First-principles data

r2SCAN meta-GGA gives the (0001) surface of Zr4BeB7 (space group P6/mmm) a surface energy of 3.59 J/m².

r2SCAN meta-GGA predicts that monoclinic Y<sub>5</sub>HfN<sub>6</sub>(10-1) (space group C2/m) (N-terminated, with Y<sub>5</sub>HfN<sub>4</sub> beneath) has a surface energy of 1.22 J/m².

HSE06 hybrid DFT gives orthorhombic TiW<sub>2</sub>NbO<sub>8</sub>(010) (space group Cmm2) (film 10.3 angstroms in thickness) (remark: doubtful: it includes the strain energy of another functional's geometry) a surface energy of 1.31 J/m².

rev-vdW-DF2 predicts that trigonal SnTe<sub>2</sub>(12-31) (space group P-3m1) has a surface energy of 0.39 J/m².

r2SCAN meta-GGA predicts that thortveitite-type Mg<sub>2</sub>As<sub>2</sub>O<sub>7</sub>(010) (space group C2/m) (Mg-terminated, with 2 O beneath) has a surface energy of 0.90 J/m².

r2SCAN meta-GGA gives monoclinic LiBa<sub>4</sub>Mo<sub>2</sub>N<sub>7</sub>(110) (space group P2/c) a surface energy of 0.78 J/m².

r2SCAN meta-GGA gives the (10-1) surface of Cs2NaYBr6 (space group P21/c) a surface energy of 0.20 J/m².

r2SCAN meta-GGA predicts that tetragonal LiIrSn<sub>4</sub>(101) (space group I4/mcm) (terminated by a half-occupied layer of Li, with Sn beneath) has a surface energy of 0.77 J/m².

r2SCAN+rVV10 gives the (001) surface of CSe2 (space group Cmce) a surface energy of 0.12 J/m².

r2SCAN meta-GGA predicts that monoclinic AuAl(100) (space group P2<sub>1</sub>/m) (Al-terminated, with Au beneath) has a surface energy of 1.24 J/m².

DFT-LDA gives hexagonal ThPH(10-11) (space group P6<sub>3</sub>/mmc) a surface energy of 1.61 J/m².

r2SCAN+rVV10 gives tetragonal NiTe(001) (space group P4/nmm) a surface energy of 0.31 J/m².

r2SCAN+SOC gives rhombohedral CdInSbS(11-20) (space group R3m) (film 11.0 angstroms in thickness) (remark: doubtful: it includes the strain energy of another functional's geometry) a surface energy of 0.32 J/m².

r2SCAN+rVV10 gives the (11-20) surface of CrTeI (space group R3m) a surface energy of 0.69 J/m².

DFT-LDA predicts that hexagonal Ta<sub>2</sub>AlC(20-21) (space group P6<sub>3</sub>/mmc) has a surface energy of 2.70 J/m².

r2SCAN+rVV10 predicts that hexagonal CsAu<sub>3</sub>(0001) (space group P-62m) (alternative termination) has a surface energy of 0.55 J/m².